Calculated properties

r²SCAN+rVV10 gives clinopyroxene LiFeSi2O6(110) in C2/c, No. 15 (12.6 Å thick layer) (remark: not the ground state) a surface ionization energy of 6.97 eV.